First-principles data

Formula, Space group, Case, Method, E(1+/0) - E_VBM [eV], Donor ionization energy (1+/0) [eV], Acceptor ionization energy (0/1-) [eV], E_CBM - E(0/1-) [eV]
Cs2Te2 (cesium telluride), Pbam, N(Te), r2SCAN+rVV10 with HSE06 band edges, 0.36, 1.47, 1.22, 0.61